Calculated properties

Within r²SCAN, the Y-Sc-Cu-Ga compound YSc2Cu2Ga2 (R-3m, No. 166) is found to have a shortest Cu–Ga distance of 2.47 Å, a shortest Sc–Ga distance of 2.77 Å and a shortest Y–Cu distance of 3.16 Å.
Within r²SCAN, the cesium strontium gallium fluoride CsSrGaF6 (P312, No. 149) is found to have a shortest Ga–F distance of 1.91 Å, a shortest Sr–F distance of 2.41 Å and a shortest Cs–F distance of 3.02 Å.
the Mg-Ag compound Mg3Ag (P63cm, No. 185) was studied in r²SCAN, where its shortest Mg–Ag distance equals 2.76 Å.
Rb2ThI5Br (I4mm) was studied in r2SCAN+rVV10, where its shortest Th–Br distance equals 2.80 Å, its shortest Th–I distance equals 3.04 Å and its shortest Rb–I distance equals 4.09 Å.